DFT results

KBaPaO4 [I4mm] by r2SCAN shifted to the HSE06 gap => refractive index for 589 nm light polarised normal to the c axis 1.84, refractive index along the c axis at 589 nm 1.91